{"formula": "triclinic KLiNp2Cl8", "sg": "#2", "xc": "r2SCAN+U", "E_above_hull [meV per atom]": 92, "mass density [g/cm^3]": 3.66}
{"formula": "monoclinic AcNiF6", "sg": "#12", "xc": "r2SCAN+U", "E_above_hull [meV per atom]": 0.0, "mass density [g/cm^3]": 6.59, "DFT+SOC formation energy [eV atom⁻¹]": -3.219}
{"formula": "triclinic C14H8N2O8", "sg": "#2", "xc": "r2SCAN+rVV10", "E_above_hull [meV per atom]": 184, "crystal binding energy relative to isolated atoms [eV atom⁻¹]": 5.48, "mass density [g/cm^3]": 1.78}
{"formula": "trigonal NaAgPuCl6", "sg": "#163", "xc": "r2SCAN+U", "E_above_hull [meV per atom]": 7, "mass density [g/cm^3]": 4.06}
{"formula": "tetragonal CaFeAsF", "sg": "#129", "xc": "r2SCAN", "E_above_hull [meV per atom]": 0.0, "crystal binding energy relative to isolated atoms [eV atom⁻¹]": 4.63, "mass density [g/cm^3]": 4.79, "experimental value": "density = 4.89 g/cm³ (ZrCuSiAs type, single crystal, X-ray density)"}
{"formula": "orthorhombic C16H8S3", "sg": "#31", "xc": "r2SCAN+rVV10", "E_above_hull [meV per atom]": 166, "crystal binding energy relative to isolated atoms [eV atom⁻¹]": 5.53, "mass density [g/cm^3]": 1.66}
{"formula": "Tl3CeSb2Te6", "sg": "C2/m", "xc": "r2SCAN+rVV10", "E_above_hull [meV per atom]": 13, "crystal binding energy relative to isolated atoms [eV atom⁻¹]": 3.23, "mass density [g/cm^3]": 7.05, "DFT+SOC formation energy [eV atom⁻¹]": -0.527}
{"formula": "Rb2Ca2USe6", "sg": "C2/m", "xc": "r2SCAN+rVV10", "E_above_hull [meV per atom]": 68, "crystal binding energy relative to isolated atoms [eV atom⁻¹]": 4.25, "mass density [g/cm^3]": 4.45, "DFT+SOC formation energy [eV atom⁻¹]": -1.692}
{"formula": "monoclinic Cs3TlV2Br9", "sg": "#12", "xc": "r2SCAN+U+rVV10", "E_above_hull [meV per atom]": 67, "mass density [g/cm^3]": 4.69, "DFT+SOC formation energy [eV atom⁻¹]": -1.448}
{"formula": "CeBr2F", "sg": "R3m", "xc": "r2SCAN+rVV10", "E_above_hull [meV per atom]": 0.0, "crystal binding energy relative to isolated atoms [eV atom⁻¹]": 5.00, "mass density [g/cm^3]": 5.05}
{"formula": "orthorhombic C10H8CdCl2N2", "sg": "#50", "xc": "r2SCAN+rVV10", "E_above_hull [meV per atom]": 189, "crystal binding energy relative to isolated atoms [eV atom⁻¹]": 4.95, "mass density [g/cm^3]": 2.15}
{"formula": "FeAlTeO6", "sg": "P-31c", "xc": "r2SCAN+U", "E_above_hull [meV per atom]": 70, "mass density [g/cm^3]": 5.52, "DFT+SOC formation energy [eV atom⁻¹]": -1.915}